First-principles data

formula; space group; functional; total spin moment per formula unit [μB]
ThOI; R-3m; r2SCAN+rVV10; 0.00